Simulation summary

In3SnO6 (Ia-3), (111) surface by r2SCAN -> specific surface energy 0.49 J/m2
orthorhombic Li3SbS4 (No. 31) by the study of doping limits (r²SCAN, against HSE06's band edges) -> n-type doping limit below the conduction band minimum 0.35 eV, E_F − E_V at the p-type doping limit 1.05 eV
triclinic lead oxide (Pb12O17) (No. 2) by r2SCAN -> magnetic moment per atom 0.00 μ_B/atom
La3BiO (R-3m), S substituting for O, 1 in 9 by PBEsol -> energy of substitution 2.54 eV
orthorhombic MgTe2O5 (No. 60), Te(Mg) center by r²SCAN with HSE06 band edges -> 0–0 transition energy for hole capture starting from charge state -2 1.78 eV, Franck–Condon shift for hole capture at charge -2 0.78 eV, average vibrational quantum for hole capture by a center of charge -2 47 meV, classical barrier ΔE_b for non-radiative hole capture in the -2 charge state 0.32 eV, peak photon energy emitted if hole capture by the -2 charge state is radiative 1.00 eV, photoluminescence linewidth at 300 K for recombination of a valence-band hole with the defect in charge state -2 0.53 eV
Mn4Ge2CN (P-3m1) by r2SCAN -> Mn 3d contribution to N(E_F) in states per eV per Mn atom 0.51, Ge 4s contribution to N(E_F) in states per eV per Ge atom 0.037, Ge 4p contribution to N(E_F) in states per eV per Ge atom 0.19, C 2p contribution to N(E_F) in states per eV per C atom 0.16, N 2p contribution to N(E_F) in states per eV per N atom 0.26
Zr5CuSn3 (P63/mcm) by r2SCAN -> Zr–Cu nearest-neighbor distance 2.70 Å, nearest-neighbour Zr–Zr distance 2.93 Å, Zr–Sn nearest-neighbor distance 2.95 Å
rhombohedral CuAlO2(01-12) on top of InGaP2(100) [zincblende (110)] by r²SCAN+rVV10 with HSE06 band edges -> barrier height for holes going from CuAlO2 to InGaP2 -0.66 eV, barrier height for electrons going from InGaP2 to CuAlO2 1.06 eV
amorphous Co84Ta16 alloy by r2SCAN (remark: a learned potential made the glass; some cells are partly ordered) -> dens. 10.9 g/cm³
monoclinic gadolinium tantalum oxide (GdTa3O9) (No. 11) by PBEsol, at the ground state's structure -> estimated E_C − E_5d(Ce³⁺) -0.17 eV
YSn3 (Amm2) by r2SCAN -> reflectivity at 450 nm 67 %, reflectivity at 550 nm 69 %, reflectivity at 633 nm 68 %, reflectivity at 650 nm 68 %
orthorhombic intermetallic BaIrIn4 (No. 51) by r2SCAN -> reflectivity at 450 nm 55 %, reflectivity at 550 nm 59 %, reflectivity at 633 nm 61 %, reflectivity at 650 nm 61 %
InCu3O2 (R-3m), at 5 GPa by OFR2 -> theoretical electronic band gap 0.00 eV
orthorhombic intermetallic NbCu (No. 59) by PBEsol -> resistivity ρ at 300 K 32.3 micro-ohm cm
monoclinic magnesium scandium sulfide (Mg4Sc3S8) (No. 12) by r2SCAN -> formation enthalpy -1.87 eV/atom
orthorhombic bismuth niobium oxide (Bi3NbO7) (No. 20) by r2SCAN -> self-trapped hole level depth 1.26 eV, self-trapped hole (STH) binding energy 0.50 eV
hexagonal intermetallic HgCd3 (No. 194) by r2SCAN -> mass per unit volume 9.99 g/cm³, E_hull (compound itself excluded from the hull) 7 meV atom⁻¹, cohesive energy of the solid 0.91 eV/atom, density of states at the Fermi level 0.28 per eV per atom
orthorhombic titanium molybdenum silicide (TiMo2Si6) (No. 21) by r2SCAN -> mean energy for a set of vacant lattice sites 1.68 eV
beta-NaFeO2-type GaLiSe2 by r2SCAN (remark: signs depend on the cell's orientation) -> linear EO (Pockels) coefficient r33 -2.38 pm/V, linear EO (Pockels) coefficient r23 1.09 pm/V, linear EO (Pockels) coefficient r51 1.08 pm/V, linear EO (Pockels) coefficient r42 1.06 pm/V, linear EO (Pockels) coefficient r13 1.05 pm/V
a-Ge34S9Te57 by r2SCAN (remark: a learned potential made the glass) -> DC dielectric constant 24.023
monoclinic Cr4Al3Mg4LuS16 (No. 10) by r2SCAN -> shear modulus 35 GPa, Young's modulus of elasticity 93 GPa
SrBi2Ta2O9(100) on top of As2Te3(001) by r²SCAN+rVV10 with HSE06 band edges -> barrier height for holes going from SrBi2Ta2O9 to As2Te3 -2.78 eV, barrier height for electrons going from As2Te3 to SrBi2Ta2O9 0.289 eV
monoclinic CaGeI4 (No. 12) by r²SCAN+rVV10 shifted to the HSE06 gap -> refractive index at 589 nm for light polarized almost perpendicular to the bc plane 2.45, principal index of refraction at λ = 589 nm with vibration direction 6° from c 2.50, n_b(589 nm) 2.57
tetragonal yttrium gold oxide (Y2AuO4) (No. 139) by r2SCAN -> mass per unit volume 7.68 g/cm³